Simulation summary

formula & space group & case & method & strain energy [meV per atom] & applied uniaxial stress (σ > 0 for tension) [GPa] \\
\hline
rhombohedral B2AsSb & R3m & -1.5% uniaxial strain along [1-100] & PET-MAD-S 1.6 (machine-learned potential) & 2.908 & -3.748 \\